crystal  space group  theory  result
SrAg$_2$GeSe$_2$S$_2$  C2, #5  r²SCAN + SOC  energy separation of the spin-split valence bands 0.00 meV; linear-in-k valence-band spin-splitting parameter 0.06 eV Å; spin-orbit-induced spin splitting in the conduction band 0.00 meV
BaP$_2$TeO$_8$  R32, #155  r²SCAN + SOC  energy separation of the spin-split valence bands 0.00 meV; spin-orbit-induced spin splitting in the conduction band 47 meV; conduction-band spin-splitting coefficient α 0.31 eV Å
SrLaBi2S6  P21/c  r²SCAN + SOC  energy separation of the spin-split valence bands 0.00 meV; linear-in-k valence-band spin-splitting parameter 0.00 eV Å; spin-orbit-induced spin splitting in the conduction band 0.00 meV; conduction-band spin-splitting coefficient α 0.00 eV Å
Sr$_3$Mo$_2$N$_6$ (strontium molybdenum nitride)  Imm2, #44  r²SCAN + SOC  energy separation of the spin-split valence bands 1 meV; spin-orbit-induced spin splitting in the conduction band 6 meV; conduction-band spin-splitting coefficient α 0.05 eV Å
YBi$_3$O$_4$Cl$_4$  Pmm2, #25  r²SCAN + SOC  energy separation of the spin-split valence bands 12 meV; linear-in-k valence-band spin-splitting parameter 0.17 eV Å; spin-orbit-induced spin splitting in the conduction band 41 meV; conduction-band spin-splitting coefficient α 0.62 eV Å
Rb$_2$GeBr$_4$  I4/mmm, #139  r²SCAN + SOC  energy separation of the spin-split valence bands 0.00 meV; linear-in-k valence-band spin-splitting parameter 0.00 eV Å; spin-orbit-induced spin splitting in the conduction band 0.00 meV; conduction-band spin-splitting coefficient α 0.00 eV Å
RbTl$_2$Al$_3$F$_{12}$ (rubidium thallium aluminum fluoride)  R$\bar{3}$m, #166  r²SCAN + SOC  energy separation of the spin-split valence bands 0.00 meV; linear-in-k valence-band spin-splitting parameter 0.00 eV Å; spin-orbit-induced spin splitting in the conduction band 0.00 meV; conduction-band spin-splitting coefficient α 0.00 eV Å
fülöppite Pb$_3$Sb$_8$S$_{15}$  -  r²SCAN + SOC  energy separation of the spin-split valence bands 0.00 meV; linear-in-k valence-band spin-splitting parameter 0.00 eV Å; spin-orbit-induced spin splitting in the conduction band 0.00 meV; conduction-band spin-splitting coefficient α 0.00 eV Å
KNaTa$_2$O$_6$ (potassium sodium tantalum oxide)  P4/mmm, #123  r²SCAN + SOC  energy separation of the spin-split valence bands 0.00 meV; linear-in-k valence-band spin-splitting parameter 0.00 eV Å; conduction-band split-off energy 0.44 eV; spin-orbit-induced spin splitting in the conduction band 0.00 meV; conduction-band spin-splitting coefficient α 0.00 eV Å
Mg$_2$ZnMoN$_4$ (magnesium zinc molybdenum nitride)  I$\bar{4}$2m, #121  r²SCAN + SOC  energy separation of the spin-split valence bands 12 meV; spin-orbit-induced spin splitting in the conduction band 0.00 meV; conduction-band spin-splitting coefficient α 0.09 eV Å
Ca$_2$AlF$_7$ (calcium aluminum fluoride)  Pnma, #62  r²SCAN + SOC  energy separation of the spin-split valence bands 0.00 meV; linear-in-k valence-band spin-splitting parameter 0.00 eV Å; spin-orbit-induced spin splitting in the conduction band 0.00 meV; conduction-band spin-splitting coefficient α 0.00 eV Å
C$_7$H$_4$Cl$_4$FGaO  P2$_1$/m, #11  r²SCAN + SOC  energy separation of the spin-split valence bands 0.00 meV; linear-in-k valence-band spin-splitting parameter 0.00 eV Å; spin-orbit-induced spin splitting in the conduction band 0.00 meV; conduction-band spin-splitting coefficient α 0.00 eV Å
Bi$_2$Ti$_3$(PO$_4$)$_6$  R3, #146  r²SCAN + SOC  energy separation of the spin-split valence bands 0.00 meV; spin-orbit-induced spin splitting in the conduction band 7 meV; conduction-band spin-splitting coefficient α 0.11 eV Å
CeHgV$_2$O$_8$ (cerium mercury vanadium oxide)  I$\bar{4}$m2, #119  r²SCAN + SOC  energy separation of the spin-split valence bands 98 meV; spin-orbit-induced spin splitting in the conduction band 21 meV
AlGePo  R$\bar{3}$m, #166  r²SCAN + SOC  energy separation of the spin-split valence bands 0.00 meV; linear-in-k valence-band spin-splitting parameter 0.00 eV Å; spin-orbit-induced spin splitting in the conduction band 0.00 meV; conduction-band spin-splitting coefficient α 0.00 eV Å
HgAsP  P1, #1  r²SCAN + SOC  energy separation of the spin-split valence bands 110 meV; spin-orbit-induced spin splitting in the conduction band 39 meV; conduction-band spin-splitting coefficient α 0.27 eV Å
KAl$_3$Si$_3$O$_{10}$(OH)$_2$  Cc, #9  r²SCAN + SOC  energy separation of the spin-split valence bands 0.00 meV; spin-orbit-induced spin splitting in the conduction band 0.00 meV
AgH3F6  P-1  r²SCAN + SOC  energy separation of the spin-split valence bands 0.00 meV; linear-in-k valence-band spin-splitting parameter 0.00 eV Å; spin-orbit-induced spin splitting in the conduction band 0.00 meV; conduction-band spin-splitting coefficient α 0.00 eV Å
NaCuZrSe$_3$ (sodium copper zirconium selenide)  Pnma, #62  r²SCAN + SOC  energy separation of the spin-split valence bands 0.00 meV; linear-in-k valence-band spin-splitting parameter 0.00 eV Å; spin-orbit-induced spin splitting in the conduction band 0.00 meV; conduction-band spin-splitting coefficient α 0.00 eV Å
In3AlF6  Fm-3m  r²SCAN + SOC  energy separation of the spin-split valence bands 0.00 meV; linear-in-k valence-band spin-splitting parameter 0.00 eV Å; spin-orbit-induced spin splitting in the conduction band 0.00 meV; conduction-band spin-splitting coefficient α 0.00 eV Å
Li$_2$HgZnF$_6$ (lithium mercury zinc fluoride)  R3, #146  r²SCAN + SOC  energy separation of the spin-split valence bands 6 meV; linear-in-k valence-band spin-splitting parameter 0.09 eV Å; spin-orbit-induced spin splitting in the conduction band 0.00 meV
BiAlO$_3$ (bismuth aluminum oxide)  Pcca, #54  r²SCAN + SOC  energy separation of the spin-split valence bands 0.00 meV; linear-in-k valence-band spin-splitting parameter 0.00 eV Å; spin-orbit-induced spin splitting in the conduction band 0.00 meV; conduction-band spin-splitting coefficient α 0.00 eV Å
La$_4$Ti$_3$O$_8$S$_4$  C2, #5  r²SCAN + SOC  energy separation of the spin-split valence bands 13 meV; linear-in-k valence-band spin-splitting parameter 0.12 eV Å; spin-orbit-induced spin splitting in the conduction band 0.00 meV
BaTeSe$_2$  P2/m, #10  r²SCAN + SOC  energy separation of the spin-split valence bands 0.00 meV; linear-in-k valence-band spin-splitting parameter 0.00 eV Å; spin-orbit-induced spin splitting in the conduction band 0.00 meV; conduction-band spin-splitting coefficient α 0.00 eV Å
NaBeGaCl$_4$ (sodium beryllium gallium chloride)  P2$_1$/m, #11  r²SCAN + SOC  energy separation of the spin-split valence bands 0.00 meV; linear-in-k valence-band spin-splitting parameter 0.00 eV Å; spin-orbit-induced spin splitting in the conduction band 0.00 meV; conduction-band spin-splitting coefficient α 0.00 eV Å
RbBeVO$_4$ (rubidium beryllium vanadium oxide)  Pna2$_1$, #33  r²SCAN + SOC  energy separation of the spin-split valence bands 0.00 meV; spin-orbit-induced spin splitting in the conduction band 0.00 meV
MgAu2F12  P-4m2  r²SCAN + SOC  energy separation of the spin-split valence bands 0.00 meV; spin-orbit-induced spin splitting in the conduction band 0.00 meV
SrIr$_2$P$_2$ (strontium iridium phosphide)  P3$_2$21, #154  r²SCAN + SOC  energy separation of the spin-split valence bands 75 meV; spin-orbit-induced spin splitting in the conduction band 120 meV
Cs$_3$GaAs$_2$ (cesium gallium arsenide)  P2$_1$/c, #14  r²SCAN + SOC  energy separation of the spin-split valence bands 0.00 meV; linear-in-k valence-band spin-splitting parameter 0.00 eV Å; spin-orbit-induced spin splitting in the conduction band 0.00 meV; conduction-band spin-splitting coefficient α 0.00 eV Å
C$_5$H$_5$NO$_3$SZn  P2$_1$/c, #14  r²SCAN + SOC  energy separation of the spin-split valence bands 0.00 meV; linear-in-k valence-band spin-splitting parameter 0.00 eV Å; spin-orbit-induced spin splitting in the conduction band 0.00 meV; conduction-band spin-splitting coefficient α 0.00 eV Å
Cs2NaAsBr6  Fm-3m  r²SCAN + SOC  energy separation of the spin-split valence bands 0.00 meV; linear-in-k valence-band spin-splitting parameter 0.00 eV Å; spin-orbit-induced spin splitting in the conduction band 0.00 meV; conduction-band spin-splitting coefficient α 0.00 eV Å
KTlGeO$_4$  P2$_1$/m, #11  r²SCAN + SOC  energy separation of the spin-split valence bands 0.00 meV; linear-in-k valence-band spin-splitting parameter 0.00 eV Å; spin-orbit-induced spin splitting in the conduction band 0.00 meV; conduction-band spin-splitting coefficient α 0.00 eV Å